DFT results

PET-OMat-S (machine-learned potential) run on Sc3Y4 [I4/mmm, #139] finished: unit cell volume = 405.5 Å³, number of formula units Z = 2